First-principles data

compound & symmetry & functional & remark & result \\
\hline
CClN & I4mm & r2SCAN+D3(BJ) & - & unit cell volume (6 atoms) 140.3 Å³ \\
monoclinic V$_{8}$S$_{7}$ & Pm & r2SCAN meta-GGA & - & unit cell volume (15 atoms) 241.1 Å³ \\
rhombohedral TeO$_{3}$ & R$\bar{3}$c & r2SCAN meta-GGA & - & unit cell volume (hexagonal axes) 275.6 Å³; number of atoms in the cell 24; volume per atom 11.48 Å³ \\
MoZn & Amm2 & r2SCAN+rVV10 & - & unit cell volume 178.1 Å³; number of formula units Z 6 \\
cubic Al$_{12}$Mg$_{12}$YLi$_{4}$ & I$\bar{4}$3m & r2SCAN meta-GGA & - & unit cell volume 1130 Å³; number of atoms in the cell 58 \\
hexagonal TaP & P$\bar{6}$2m & vdW-DF-cx & - & unit cell volume 106.4 Å³; number of formula units Z 3 \\
hexagonal InAu$_{2}$ & P6$_{3}$/mmc & optB88-vdW & - & unit cell volume (Z = 2) 119.6 Å³; volume per atom 19.94 Å³ \\
trigonal Bi$_{2}$Zn$_{2}$NaRb & P$\bar{3}$m1 & PBEsol+D3 & doubtful: it relaxed to a cell whose proportions differ from the given one's by over 8% & unit cell volume 167.7 Å³; number of formula units Z 1 \\
rhombohedral Ti$_{2}$Nb$_{2}$C$_{3}$ & R3m & r2SCAN meta-GGA & - & unit cell volume (hexagonal axes, 21 atoms) 252.5 Å³; volume per atom 12.02 Å³ \\
L12 TaRh3 & Pm-3m & DFT-LDA & - & unit cell volume 55.97 Å³; number of atoms in the cell 4 \\
orthorhombic ZnHgSSe & Pmm2 & Stillinger-Weber (force field) & - & unit cell volume 95.72 Å³; number of formula units Z 1 \\
wurtzite MgTe & - & HSEsol & - & unit cell volume 132.5 Å³; number of atoms in the cell 4; volume per atom 33.12 Å³ \\
tetragonal GaZn$_{2}$Ir$_{4}$Mg & P4/mmm & DFT (PBEsol) & - & unit cell volume 109.7 Å³; number of formula units Z 1 \\
Au3Zn & Cmmm & r2SCAN meta-GGA & - & unit cell volume (8 atoms) 134.5 Å³ \\
CaIrGaAl & R3m & MACE-MPA-0 (machine-learned potential) & - & unit cell volume (hexagonal axes, 12 atoms) 252.1 Å³ \\
wurtzite HgS & - & optB88-vdW & - & unit cell volume (Z = 2) 108.0 Å³; volume per atom 27.01 Å³ \\
monoclinic RuCa$_{2}$NaO$_{6}$ & P2$_{1}$/c & r2SCAN meta-GGA & - & unit cell volume 245.0 Å³; number of atoms in the cell 20 \\
trigonal Ti$_{2}$Se$_{3}$Te & P3m1 & r2SCAN+rVV10 & - & unit cell volume 143.5 Å³; number of formula units Z 1 \\
half-Heusler SnNiTi & - & DFT (PBE) & - & unit cell volume 210.7 Å³; number of formula units Z 4 \\
PdMn2B & Cmcm & DFT (PBEsol) & not the ground state & unit cell volume 165.7 Å³; number of formula units Z 4 \\
niobium gold copper silicide Nb$_2$AuCuSi$_4$ & No. 115 & PET-MAD-S 1.6 (machine-learned potential) & - & unit cell volume 118.7 Å³; number of atoms in the cell 8; volume per atom 14.84 Å³ \\
tetragonal ScMgNO & P4/mmm & LAK & - & unit cell volume (Z = 1) 43.07 Å³ \\
Rb2CaCdF6 & P4/nbm & r2SCAN meta-GGA & - & unit cell volume 692.0 Å³; number of formula units Z 4; volume per atom 17.30 Å³ \\
monoclinic AlGa$_{2}$As$_{2}$Sb & Cm & PET-OMAD-S+D3(BJ) (machine-learned potential) & - & unit cell volume 285.9 Å³; number of formula units Z 2 \\